Calculated properties

Ta4Ga2C (space group Pbam, #55) by r2SCAN meta-GGA → states at the Fermi level per eV per atom of its element (Ta 5d) 0.54, states at the Fermi level per eV per atom of its element (Ga 4s) 0.014, states at the Fermi level per eV per atom of its element (Ga 4p) 0.12, states at the Fermi level per eV per atom of its element (C 2p) 0.045